Crystal	Space group	Case	Method	Remark	Result
Pt3Si	C2/m	holes	r²SCAN with spin–orbit coupling	The undoped crystal's own electrons and holes change the coefficient by 10 μV/K or more up to 10²¹ per cm³ at 300 K, up to 10²¹ at 600 K and up to 10²¹ at 900 K, and the second set's often at heavier doping and lower temperature too. Those values hang on the overlap, and on giving electrons and holes the same relaxation time	Seebeck coefficient at 900 K (doping 1e+18 per cm³) 9 μV/K; Seebeck coefficient at 900 K (doping 1e+19 per cm³) 10 μV/K; Seebeck coefficient at 900 K (doping 1e+20 per cm³) 13 μV/K; Seebeck coefficient at 900 K (doping 1e+21 per cm³) 41 μV/K
Sr$_4$Sn$_4$O$_{11}$	P1, triclinic	-	r²SCAN	-	largest shear thickness coupling k2 16.7 %; largest clamped film e31f 2.14 C/m²; largest harvesting figure 18.4 GPa
AgZn$_{16}$Sn$_{15}$As$_{24}$N$_8$	P1, triclinic	-	r²SCAN	the magnetic order is undecided	largest atomic moment 0.17 μB; magnetisation 0.00 T; lead of parallel spins over the best other order -3 meV per magnetic atom
HfO₆RuSr₂	#225	-	r²SCAN	-	elastic constant (C11) 359 GPa; elastic constant (C12) 95.7 GPa; elastic constant (C44) 68.1 GPa
C13H10N4O	P-1	-	r²SCAN+rVV10	-	mean electron effective mass 2.40 electron masses
Na$_2$PtBr$_5$	Cmcm, orthorhombic	-	r²SCAN+rVV10	-	absorption of a small sphere in water (400 to 700 nm) 14 μm²/μm³; absorption of a small sphere in water (700 to 1350 nm) 15 μm²/μm³
Sn$_2$Ge$_3$Se$_2$S$_3$	Cm, monoclinic	-	PET-OMat-S (machine-learned potential)	-	volume 24 Å³ per atom
Ti$_2$Pt$_2$GeSn	R3m, rhombohedral	-	RPA@r²SCAN	-	formation energy -0.9 eV per atom